Simulation summary

Calculations on monoclinic NaCa5Nb6O19 [P2_1] with r2SCAN yield a cell volume V of 807.2 Å³ and a number of formula units Z of 2.
With r2SCAN, we obtain for ScSbO4 [I41md] a cell volume V (24 atoms) of 284.4 Å³.